At the r2SCAN meta-GGA level, V11Ga (space group Immm, no. 71) shows a total magnetic moment per atom of 0.00 μB/atom.